Crystal  Space group  Case  Theory  Remark  Result
FeSi-type RuSi  -  temperature: 300  Boltzmann equation in PET-MAD, on a structure that the potential relaxed and DFT didn't  -  average lattice thermal conductivity at 300 K from the Boltzmann transport equation with a machine-learned potential 8.34 W m⁻¹ K⁻¹; maximum directional lattice thermal conductivity κ_lat at T = 300 K (BTE with MLIP force constants) 8.34 W m⁻¹ K⁻¹; lattice thermal conductivity along the least conductive direction at 300 K (BTE, machine-learned potential) 8.34 W m⁻¹ K⁻¹; ratio of κ_L along the most conductive direction to that along the least conductive at 300 K (Boltzmann transport, ML interatomic potential) 1.00; average isotopically pure lattice thermal conductivity at 300 K (BTE, machine-learning potential) 8.52 W m⁻¹ K⁻¹; average phonon broadening relative to mode frequency at 300 K from the BTE with a machine-learning force field 1.13 %
AlSb  P42/mnm  -  HSE06 + SOC  -  undoped electrical conductivity over relaxation time along the a axis at 600 K 7.4e-05 ×10¹⁸ per Ω m s; undoped electrical conductivity over relaxation time along the a axis at 900 K 0.0053 ×10¹⁸ per Ω m s; undoped electrical conductivity over relaxation time along the c axis at 600 K 4.4e-05 ×10¹⁸ per Ω m s; undoped electrical conductivity over relaxation time along the c axis at 900 K 0.0039 ×10¹⁸ per Ω m s
Mo2Pd4Pt3  P-1  -  r²SCAN  -  N(E_F) including spin-orbit coupling 0.72 per eV per atom
BiMg30CoO32  P4/mmm  -  r2SCAN+U  -  electron DOS mass m_de 0.46 m₀; N_c at 300 K 7.8e+18 per cm³; gap to the next-higher conduction band in the same spin channel 0.56 eV; energy distance to the bottom of the conduction band of opposite spin 0.02 eV; density of states effective mass of holes 25 m₀; valence band effective density of states N_v at 300 K 3.2e+21 per cm³
Li4Pa3ZrSe8  R-3m  -  r²SCAN  -  N(E_F) including spin-orbit coupling 0.50 per eV per atom
Al4SnO7  Pmn21  In on Sn's site  HSE06  -  transition level ε(+/0) measured from the VBM 1.01 eV; transition level ε(+/0) measured down from the CBM 3.66 eV; transition level ε(0/-) measured from the VBM 2.36 eV; transition level ε(0/-) measured down from the CBM 2.31 eV
EuRuO4  Pbcn  -  r²SCAN  -  energy separation to the next valence band of the same spin 0.00 eV
CuGeAsS  R3m  substitutional oxygen on the arsenic site (O_As), at the allowed chemical potentials that minimize its formation energy  r2SCAN with HSE06 band edges  -  defect formation energy of the -1 charge state for E_F at the valence band edge 2.42 eV
cubic ZnTe  -  substitutional aluminum on the zinc site (Al_Zn)  HSE06  -  total magnetic moment in charge state +1 0 Bohr magnetons
Ru5Ge  P2/m  -  r²SCAN  -  shortest Ge–neighbor distance in the first coordination shell 2.672 Å; maximum first-shell bond length around germanium 2.780 Å
rhombohedral PdCoO2(01-12) on h-YInO3(11-20)  -  -  r2SCAN+rVV10  this method failed a lab check: work of separation  interface separation energy 1.10 J m-2
ordered In0.2Al0.8Sb  Imm2  -  r2SCAN+rVV10  -  In-projected ⟨ω_ph⟩ 119 cm⁻¹; Al-projected ⟨ω_ph⟩ 276 cm⁻¹; Sb-projected ⟨ω_ph⟩ 121 cm⁻¹